Calculated properties

spinel Ni2CoO4 (Fd-3m); r2SCAN; total magnetization: 1.00 μB per formula unit
orthorhombic V5Ge (Cmmm, no. 65); r2SCAN; net moment per formula unit: 0.00 μB
AgAsH4S4 (C2); r2SCAN; magnetic moment per formula unit: 0.00 μB
Ba3Ge2B6O16 (P-1); r2SCAN; total spin moment: 0.00 μB/formula unit
orthorhombic CaSi(BO3)2 (Ibam, no. 72); PBE; total spin moment: 0.00 μB/formula unit
tetragonal BeSiB2P4 (I-4, no. 82); r2SCAN; total spin moment: 0.00 μB per formula unit
orthorhombic Pr2CuGe3 (Fmmm, no. 69); r2SCAN+rVV10 (remark: 4f moments left out); total magnetic moment per formula unit: 0.00 μB
hexagonal TmHg2 (P6/mmm, no. 191); r2SCAN (remark: 4f moments left out); magnetic moment per formula unit: 0.00 μB
cubic LiBaScF6 (F-43m, no. 216); r2SCAN; net magnetic moment: 0.00 μB per formula unit
ScTaS4 (P2/c); r2SCAN+rVV10; net magnetic moment: 0.00 μB/formula unit
tetragonal VGaAl2 (I4/mmm, no. 139); r2SCAN; magnetic moment: 0.00 μB/formula unit
orthorhombic Be2VO3F3 (I212121, no. 24); r2SCAN; total magnetic moment: 0.00 μB/formula unit
cubic ZrVF6 (Fm-3m, no. 225); r2SCAN; total magnetic moment: 0.00 μB per formula unit
rhombohedral GaSi2Sb (R-3m, no. 166); r2SCAN+rVV10; net magnetic moment: 0.00 μB/formula unit
tetragonal Pt3Ni (P4/mmm, no. 123); r2SCAN; total magnetic moment: 2.00 μB per formula unit
triclinic SnIrS4 (P-1, no. 2); r2SCAN+rVV10; magnetic moment per formula unit: 0.00 μB